Q: What does PBEsol give for Cu2ZnZrSe4 in Aem2?
A: The E − E(I-42m ordering) is 56.58 meV atom⁻¹.